Crystal, Space group, System, Functional, Remark, Result
SrLa₅In₆, "Immm, No. 71", -, r²SCAN, -, ρ × λ (worst axis) 28.6 ×10⁻¹⁶ Ω m²
YMgNi₁₀, "Pmmm, No. 47", -, r²SCAN, -, ΔEf -0.1 eV/atom
Co₃AlSi₅, "C2/c, No. 15", "(110) surface plane, 9.7 Å slab", r2SCAN+rVV10, doubtful: it includes the strain energy of another functional's geometry, γ_surf 2.5 J/m^2
Cs₂MgTe₂, "Ibam, No. 72", -, a fit to the RPA's screening (on r2SCAN's bands), -, range-separation parameter μ 1.09 Å⁻¹